First-principles data

Task: estimate the r2SCAN meta-GGA result for Ca2Mg2As3 in C2/m.
Answer: ratio of bulk modulus to shear modulus 1.50, longitudinal sound velocity vL 5.26 km/s, transverse sound velocity 3.13 km/s, mean sound velocity vm 3.46 km/s, θD 359 K and minimum lattice thermal conductivity 0.78 W m-1 K-1